DFT results

[r2SCAN] Cu5Ge2Se7 [C2]: cell volume V (Z = 2) = 595.3 Å³, volume per atom = 21.26 Å³